cubic perovskite HgCsF$_{3}$, (210)-oriented surface, top layer half a plane of CsF, then HgF$_{2}$, from the bulk band edges by r2SCAN => CBM depth below vacuum 4.4 eV
cubic RhLiNa$_{2}$H$_{6}$ in Fm-3m, (110)-oriented surface, t$_{film}$ = 10.2 Å by LDA => CBM depth below vacuum 2.9 eV
NiAu2F8 in P21/c, (011) surface, ending in F over F, Au, F and F, from the bulk band edges by HSE06 => CBM depth below vacuum 6.7 eV
PdSe6I2 in P-1, sheet, 1 layer by r2SCAN+D3(BJ) => CBM depth below vacuum 4.5 eV
orthorhombic ordered Hg$_{0.5}$Zn$_{0.5}$Se in Pna2$_{1}$, (100)-oriented surface, t$_{film}$ = 3.6 Å by HLE16 => CBM depth below vacuum 4.9 eV
spinel Sc$_{2}$CdSe$_{4}$, (100)-oriented surface, top layer half a plane of Cd, then 2 Se, from the bulk band edges by HSE06 => CBM depth below vacuum 4.8 eV
rhombohedral BiSrBaAt in R3m, (11-20)-oriented surface, t$_{film}$ = 5.0 Å by PBEsol => CBM depth below vacuum 2.6 eV
tetragonal ordered ZnTe$_{0.5}$Se$_{0.5}$ in I-42d, (110)-oriented surface, top layer Zn, then TeSe, from the bulk band edges by HSE06 => CBM depth below vacuum 3.6 eV
trigonal yttrium oxyfluoride, (01-12)-oriented surface, top layer OF, then Y, from the bulk band edges by r2SCAN => CBM depth below vacuum 1.3 eV
chalcopyrite zinc germanium nitride, (110)-oriented surface, top layer N, then ZnGe, from the bulk band edges by HSE06 => CBM depth below vacuum 3.7 eV
tetragonal In$_{2}$CuPS$_{2}$ in I-4m2, (001)-oriented surface, top layer half a plane of Cu, then S, from the bulk band edges by HSE06 => CBM depth below vacuum 4.7 eV
hexagonal KTe (dipotassium ditelluride) in P6$_{3}$/mmc, (11-20)-oriented surface, t$_{film}$ = 8.3 Å by HSE12 => CBM depth below vacuum 2.6 eV
orthorhombic BaSi$_{6}$ON$_{8}$ in Imm2, (010)-oriented surface, top layer 2 N, then N, from the bulk band edges by r2SCAN => CBM depth below vacuum 1.4 eV
rhombohedral Sc$_{7}$CoCl$_{12}$ in R-3, (31-42)-oriented surface, top layer Sc, then CoSc$_{5}$Cl$_{12}$, from the bulk band edges by HSE06 => CBM depth below vacuum 3.0 eV
tetragonal AgFeS$_{2}$ (silver iron sulfide) in I-42d, (101)-oriented surface, top layer half a plane of S, then Fe, from the bulk band edges by r2SCAN => CBM depth below vacuum 5.7 eV
monoclinic ZrAsO$_{4}$F in C2/m, (010)-oriented surface, top layer O, then ZrAsO$_{2}$F, from the bulk band edges by r2SCAN => CBM depth below vacuum 4.0 eV